D019 Ti3In in P63/mmc was studied in r2SCAN meta-GGA, where its atomic volume equals 18 Å3/atom.
Within evGW0 from r2SCAN, triclinic Na₃SnO₃(NH₂) in P1̄ is found to have a minimum direct band gap (evGW0) of 5.45 eV.
perovskite neodymium chromite was studied in r2SCAN+U, where its total moment (4f moments not included) equals 0.00 μB per formula unit.
tetragonal Fe₆TlSn in P4/mmm (with the lattice vectors of Fe₆AlSn) was studied in PBEsol+DMFT, where its calculated band gap equals 0.0 eV.
Pd3In in Pm-3m was studied in r2SCAN meta-GGA, where its Raman efficiency dS/dΩ of the most intense line equals 0 ×10⁻⁹ per cm per sr and its total Raman scattering efficiency S equals 0 ×10⁻⁹ per cm per sr.
Si(110) (Fd3̄m)/Bi₂Al₄O₉(010) (Pbam) was studied in r2SCAN+rVV10, where its work of separation W_sep equals 1.35 J/m2, its minimum interfacial distance equals 1.65 angstrom and its interfacial dipole equals 1.81 eV.
Within rSCAN, tetragonal CdBi₂SiN₄ in I4̄2m (external pressure of 10 GPa) is found to have an electronic density of states near the Fermi level (within about 0.2 eV) of 0.075 states/eV per atom.
cubic thulium(III) sulfide in Ia3̄ was studied in r2SCAN meta-GGA, where its compression modulus equals 74 GPa.
Within DFT-LDA, orthorhombic PbHgS₂ in Amm2 (external pressure of 4 GPa) is found to have an atomic volume of 21 Å3/atom.
tetragonal TmCu₂Ge₂ in I4/mmm (wavelength: 710, thickness: 10) was studied in r2SCAN, from the optical spectrum, where its conduction-electron plasma energy equals 4.73 eV.
Within r2SCAN meta-GGA, tetragonal SrHg₂F₈ in I4̄ is found to have a density of 6.52 g/cm³, a formation energy with respect to competing phases of 24 meV per atom and a cohesive energy of 2.94 eV/atom.
Within r2SCAN + spin-orbit coupling, tetragonal ordered FrBr₀.₅Cl₃.₅ in I4/mmm is found to have an energy separation of the spin-split valence bands of 0.00 meV, a valence-band spin-splitting coefficient α of 0.00 eV Å, a magnitude of the conduction-band spin splitting of 0.00 meV and a spin-splitting coefficient αCB of 0.00 eV Å.
monoclinic Cs₂AgCo₃F₁₂ in C2/m was studied in r2SCAN+U, where its spontaneous magnetization equals 0.16 T.
Within r2SCAN+rVV10, orthorhombic Mg₆RhBi₂ in Immm is found to have an average interband ε₂ between 800 and 2500 nm of 17.
orthorhombic Zn₄BeSi₂O₈(O₂) in C222₁ was studied in r2SCAN meta-GGA, where its atomic volume equals 11 Å3/atom.
cubic ordered In₀.₇₅Al₀.₂₅P in P4̄3m was studied in r2SCAN meta-GGA, where its mean linear thermal expansivity at 100 K equals 1.0 ×10⁻⁶ K⁻¹, its mean linear thermal expansivity at 200 K equals 3.5 ×10⁻⁶ K⁻¹, its mean linear thermal expansivity at room temperature equals 4.6 ×10⁻⁶ K⁻¹, its mean linear thermal expansivity at 400 K equals 5.0 ×10⁻⁶ K⁻¹, its mean linear thermal expansivity at 500 K equals 5.3 ×10⁻⁶ K⁻¹ and its mean linear thermal expansivity at 700 K equals 5.5 ×10⁻⁶ K⁻¹.